Computed values

We ran r2SCAN+rVV10 on Cs2Sc3O2N2 (P2_1/m, monoclinic) and found that its unit cell volume is 2064 Å³ and its number of atoms in the cell is 72.
We ran EAM (force field) on CoPt3Ni4 (P4/mmm, tetragonal) and found that its unit cell volume is 97.34 Å³ and its number of atoms in the cell is 8.
When cubic Hf3N4 (I-43d) is calculated with DFT (r2SCAN), the unit cell volume (Z = 4) is 300.2 Å³ and the volume per atom is 10.72 Å³.
We ran DFT (r2SCAN) on KMg4As3 (P4/mmm, tetragonal) and found that its unit cell volume (Z = 1) is 203.3 Å³.
We ran SevenNet-l3i5 (machine-learned potential) on Mn4Fe2Pd2CoNi3 (I4mm, tetragonal) and found that its unit cell volume (24 atoms) is 314.9 Å³.
When ScCrSi (P4/nmm, tetragonal) is calculated with DFT (r2SCAN), the unit cell volume (Z = 2) is 102.3 Å³.
When Ca3AuSn3Ge2 (P-62m, hexagonal) is calculated with DFT (r2SCAN), the unit cell volume is 222.1 Å³ and the number of formula units Z is 1.
When SrCoO3 (P63/mmc) is calculated with DFT (r2SCAN), the unit cell volume (Z = 2) is 117.2 Å³.
We ran PET-OMat-S (machine-learned potential) on KTl2Br3 (Immm) and found that its unit cell volume (Z = 2) is 462.2 Å³ and its volume per atom is 38.52 Å³.
We ran MACE-MPA-0+D3(BJ) (machine-learned potential) on CsCuO (Cmcm, orthorhombic) and found that its unit cell volume is 299.8 Å³ and its number of atoms in the cell is 12.
When MgZnO2 (P4/nmm, tetragonal) is calculated with DFT (r2SCAN), the unit cell volume is 76.40 Å³ and the number of atoms in the cell is 8.
We ran DFT (r2SCAN) on Sr5O4 (I4/m, tetragonal) and found that its unit cell volume is 362.9 Å³ and its number of formula units Z is 2.